Simulation summary

formula	space group	functional	lowest q = 0 optical phonon frequency ν_opt (minus sign if imaginary) [1/cm]
SrPd2Si2	P4/nmm, #129	HSE	78.26
PdAu2In	P4/mmm, #123	HSE	69.32